Simulation summary

When La5Ni2Sn in I4/mcm is calculated with GGA-PBEsol, the total spin moment is 0.00 μB per formula unit. We ran r²SCAN on LaRh$_{2}$Al in R-3m, No. 166 and found that its total magnetic moment is 0.00 μB per formula unit. We ran r²SCAN on Sr$_{2}$LaO$_{3}$ in I4/mmm, No. 139 and found that its total spin moment is 0.00 μB/formula unit. When SrLa2Cr2O7 in I4/mmm is calculated with r²SCAN, the total spin moment is 0.00 μB per formula unit.